Calculated properties

| Crystal | Space group | System | Functional | Remark | Result |
|---|---|---|---|---|---|
| AgAsO3 | R-3, #148 | positive charge carriers (holes) | HSE06+SOC | - | thermoelectric power at 900 K and a carrier density of 1e+18 cm⁻³ 830 μV/K; thermoelectric power at 900 K and a carrier density of 1e+19 cm⁻³ 631 μV/K; thermoelectric power at 900 K and a carrier density of 1e+20 cm⁻³ 433 μV/K; thermoelectric power at 900 K and a carrier density of 1e+21 cm⁻³ 234 μV/K |
| AgPS | Pnma, #62 | positive charge carriers (holes) | r2SCAN+SOC | The undoped crystal's own electrons and holes change the coefficient by 10 μV/K or more up to 10¹⁹ per cm³ at 600 K and up to 10²⁰ at 900 K, and the second set's often at heavier doping and lower temperature too. Those values, of which some even have their sign reversed, hang on the gap, and on giving electrons and holes the same relaxation time. r2SCAN usually makes a gap too narrow. HSE06 gives these bands a gap of 0.89 eV | thermoelectric power at 900 K and a carrier density of 1e+18 cm⁻³ -72 μV/K; thermoelectric power at 900 K and a carrier density of 1e+19 cm⁻³ 15 μV/K; thermoelectric power at 900 K and a carrier density of 1e+20 cm⁻³ 180 μV/K; thermoelectric power at 900 K and a carrier density of 1e+21 cm⁻³ 74 μV/K |
| InTlS2-III | P6_3/mmc, #194 | positive charge carriers (holes) | r2SCAN+SOC | The undoped crystal's own electrons and holes change the coefficient by 10 μV/K or more up to 10¹⁸ per cm³ at 600 K and up to 10¹⁹ at 900 K, and the second set's often at heavier doping and lower temperature too. Those values hang on the gap, and on giving electrons and holes the same relaxation time. r2SCAN usually makes a gap too narrow. HSE06 gives these bands a gap of 0.82 eV | thermoelectric power at 900 K and a carrier density of 1e+19 cm⁻³ 316 μV/K; thermoelectric power at 900 K and a carrier density of 1e+20 cm⁻³ 213 μV/K |
| WZnMg2N4 | I-42m, #121 | n-type carriers | HSE06+SOC | - | thermoelectric power at 900 K and a carrier density of 1e+18 cm⁻³ -605 μV/K; thermoelectric power at 900 K and a carrier density of 1e+19 cm⁻³ -407 μV/K; thermoelectric power at 900 K and a carrier density of 1e+20 cm⁻³ -215 μV/K; thermoelectric power at 900 K and a carrier density of 1e+21 cm⁻³ -67 μV/K |
| SrCa2PN | P4/mmm | electrons | HSE06+SOC | - | thermoelectric power at 900 K and a carrier density of 1e+18 cm⁻³ -518 μV/K; thermoelectric power at 900 K and a carrier density of 1e+19 cm⁻³ -323 μV/K; thermoelectric power at 900 K and a carrier density of 1e+20 cm⁻³ -155 μV/K |
| TiBa2Se4 | P2_1/m, #11 | positive charge carriers (holes) | r2SCAN+SOC | - | thermoelectric power at 900 K and a carrier density of 1e+18 cm⁻³ 729 μV/K; thermoelectric power at 900 K and a carrier density of 1e+19 cm⁻³ 531 μV/K; thermoelectric power at 900 K and a carrier density of 1e+20 cm⁻³ 332 μV/K; thermoelectric power at 900 K and a carrier density of 1e+21 cm⁻³ 134 μV/K |
| CaMgPO4F | C2/c, #15 | n-type carriers | HSE06+SOC | - | thermoelectric power at 900 K and a carrier density of 1e+18 cm⁻³ -547 μV/K; thermoelectric power at 900 K and a carrier density of 1e+19 cm⁻³ -350 μV/K; thermoelectric power at 900 K and a carrier density of 1e+20 cm⁻³ -166 μV/K |
| zinc blende ZnSe | - | n-type carriers | HSE06+SOC | - | thermoelectric power at 900 K and a carrier density of 1e+18 cm⁻³ -384 μV/K; thermoelectric power at 900 K and a carrier density of 1e+19 cm⁻³ -197 μV/K; thermoelectric power at 900 K and a carrier density of 1e+20 cm⁻³ -66 μV/K |